Calculated properties

LDA run on tetragonal MoO2 finished: total magnetization per formula unit = 1.54 Bohr magnetons
r²SCAN run on RbAl6Si2F27 (P63/mmc) finished: total magnetization per formula unit = 0.00 Bohr magnetons
r2SCAN+rVV10 run on orthorhombic CsCrPuS3 (Cmcm) finished: total magnetization per formula unit = 9.0 Bohr magnetons
r²SCAN run on orthorhombic Hf3CoPt2SnSb2 (Imm2) finished: total magnetization per formula unit = 0.00 Bohr magnetons
r²SCAN run on orthorhombic Ca2Cu5N3 (Pmmm) finished: total magnetization per formula unit = 0.00 Bohr magnetons
HISS run on cubic TaIrTiAl (F-43m) (remark: not the ground state) finished: total magnetization per formula unit = 3.0 Bohr magnetons
r2SCAN+rVV10 run on Sr2BiFeS5 (Pnma) finished: total magnetization per formula unit = 0.00 Bohr magnetons
r2SCAN+rVV10 run on monoclinic La6CoPt2Br3 (C2/m) finished: total magnetization per formula unit = 0.47 Bohr magnetons
GGA-PBEsol run on trigonal Fe3Co2 (P-3m1) (remark: another spin order may be lower) finished: total magnetization per formula unit = 11.33 Bohr magnetons
BEEF-vdW run on tetragonal Pd5Ni (P4/mmm) finished: total magnetization per formula unit = 2.52 Bohr magnetons
rev-vdW-DF2 run on orthorhombic InSbTe (Pnma) finished: total magnetization per formula unit = 0.00 Bohr magnetons
r²SCAN run on tetragonal BaSiBr (I-4) finished: total magnetization per formula unit = 0.00 Bohr magnetons
HSE run on chalcopyrite-type CuPN2 finished: total magnetization per formula unit = 0.00 Bohr magnetons
r²SCAN run on BaIrIn6 (P4/mmm) finished: total magnetization per formula unit = 0.00 Bohr magnetons
r²SCAN run on orthorhombic TlCuS (Pnma) finished: total magnetization per formula unit = 0.00 Bohr magnetons
GGA-PBE run on triclinic Li2Co5F12 (P-1) finished: total magnetization per formula unit = 9.00 Bohr magnetons